crystal & symmetry & method & result \\
\hline
AlIn$_{3}$N$_{4}$ & Cm & HSE06 & total magnetic moment per formula unit 0.00 μB \\
AgTi$_{2}$H$_{2}$ & I4/mmm & PBE & net moment per formula unit 0.00 μB \\